First-principles data

compound, space group, theory, result
Sr₂SiS₄, P2₁/m, r2SCAN+rVV10, unit cell volume 337.7 Å³; number of formula units Z 2
MgScGaO₄, P2/m, r2SCAN meta-GGA, unit-cell volume (14 atoms) 156.9 Å³
CrTiO₄, Cmmm, DFT (PBE), unit-cell volume 122.4 Å³; number of atoms in the cell 12
Cs₂Ga₂O(AsO₄)₂, P1̄, r2SCAN meta-GGA, unit cell volume 271.2 Å³; number of atoms in the cell 15; volume per atom 18.08 Å³
V₆SiN₇, R3̄m, r2SCAN meta-GGA, cell volume (hexagonal axes) 353.2 Å³; number of atoms in the cell 42
CsAg₂F₃, Immm, DFT-LDA, unit cell volume (12 atoms) 207.9 Å³
TlMnF4, C2/c, r2SCAN+rVV10, unit-cell volume 352.3 Å³; number of formula units Z 4; volume per atom 14.68 Å³
MgCd₂Te₃, Cmc2₁, PET-OMat-S (machine-learned potential), unit cell volume (Z = 4) 856.9 Å³